Computed values

r2SCAN+rVV10 gives Fm-3m ThN(100) on Fm-3m MgS(100), fit 2 (remark: this method failed a lab check: work of separation) a work of separation W_sep of 0.822 J m⁻².

r2SCAN+rVV10 gives I4/mmm Ca4Sb2O(001) on Fm-3m CdO(100) a work of separation W_sep of 1.13 J m⁻², a minimum interfacial distance of 2.27 Å and a dipole potential step across the interface of -0.0363 eV.

r2SCAN+rVV10 predicts that CuAu (101) bonded to Mo2N (001) (anti-anatase type) has a work of separation W_sep of 2.89 J m⁻², a Wad (capped at 2γ_metal) of 2.81 J m⁻², a contact angle (CA) of 0 degrees and an interfacial distance of 2.17 Å.

r2SCAN+rVV10 gives Fm-3m HfN (100) on top of I-42d ZnGeAs2 (110) (remark: this method failed a lab check: work of separation) a work of separation W_sep of 1.77 J m⁻².